Task: estimate the HSE06 with spin–orbit coupling result for electron carriers in Mg2CdTe3 (Cc, #9).
Answer: peak τ-scaled power factor σS²/τ at 300 K 1.6 ×10¹⁰ W/(m K² s), peak τ-scaled power factor σS²/τ at 600 K 4.4 ×10¹⁰ W/(m K² s) and peak τ-scaled power factor σS²/τ at 900 K 9.3 ×10¹⁰ W/(m K² s)

Task: estimate the r²SCAN with spin–orbit coupling result for electron carriers in K2CdPb (Cmcm, #63) (remark: The undoped crystal's own electrons and holes change the coefficient by 10 μV/K or more up to 10¹⁸ per cm³ at 300 K, up to 10¹⁹ at 600 K and up to 10²⁰ at 900 K, and the second set's often at heavier doping and lower temperature too. Those values hang on the gap, and on giving electrons and holes the same relaxation time. r2SCAN usually makes a gap too narrow. HSE06 gives these bands a gap of 0.36 eV).
Answer: maximum power factor divided by relaxation time at 300 K with a Seebeck coefficient magnitude of at least 100 μV/K 7.6 ×10¹⁰ W/(m K² s)

Q: What does r²SCAN with spin–orbit coupling give for mobile holes (h⁺) in BiTeO4 (C2, #5)?
A: The peak τ-scaled power factor σS²/τ at 300 K is 14 ×10¹⁰ W/(m K² s), the peak τ-scaled power factor σS²/τ at 600 K is 18 ×10¹⁰ W/(m K² s) and the peak τ-scaled power factor σS²/τ at 900 K is 20 ×10¹⁰ W/(m K² s).

Q: What does r²SCAN with spin–orbit coupling give for electron carriers in AuInSnSe3 (Cmcm, #63) (remark: The undoped crystal's own electrons and holes change the coefficient by 10 μV/K or more up to 10¹⁹ per cm³ at 600 K and up to 10¹⁹ at 900 K, and the second set's often at heavier doping and lower temperature too. Those values hang on the gap, and on giving electrons and holes the same relaxation time. r2SCAN usually makes a gap too narrow. HSE06 gives these bands a gap of 0.63 eV)?
A: The maximum power factor divided by relaxation time at 300 K with a Seebeck coefficient magnitude of at least 100 μV/K is 9.5 ×10¹⁰ W/(m K² s).

Task: estimate the r²SCAN with spin–orbit coupling result for electrons in Ba2Cd2As3 (C2/m) (remark: The undoped crystal's own electrons and holes change the coefficient by 10 μV/K or more up to 10¹⁹ per cm³ at 600 K and up to 10¹⁹ at 900 K, and the second set's often at heavier doping and lower temperature too. Those values hang on the gap, and on giving electrons and holes the same relaxation time. r2SCAN usually makes a gap too narrow. HSE06 gives these bands a gap of 0.65 eV).
Answer: peak τ-scaled power factor σS²/τ at 300 K 5.2 ×10¹⁰ W/(m K² s), peak τ-scaled power factor σS²/τ at 600 K 11 ×10¹⁰ W/(m K² s) and peak τ-scaled power factor σS²/τ at 900 K 15 ×10¹⁰ W/(m K² s)

Task: estimate the HSE06 with spin–orbit coupling result for mobile holes (h⁺) in PtSnSe (Pca21, #29).
Answer: peak τ-scaled power factor σS²/τ at 300 K 24 ×10¹⁰ W/(m K² s), peak τ-scaled power factor σS²/τ at 600 K 58 ×10¹⁰ W/(m K² s) and peak τ-scaled power factor σS²/τ at 900 K 82 ×10¹⁰ W/(m K² s)

Task: estimate the HSE06 with spin–orbit coupling result for electron carriers in cubic double perovskite Ba2BiTaO6.
Answer: peak τ-scaled power factor σS²/τ at 300 K 13 ×10¹⁰ W/(m K² s), peak τ-scaled power factor σS²/τ at 600 K 37 ×10¹⁰ W/(m K² s) and peak τ-scaled power factor σS²/τ at 900 K 58 ×10¹⁰ W/(m K² s)

Q: What does HSE06 with spin–orbit coupling give for holes in MgHgCd2Se4 (I-42m)?
A: The maximum power factor divided by relaxation time at 600 K with a Seebeck coefficient magnitude of at least 100 μV/K is 24 ×10¹⁰ W/(m K² s).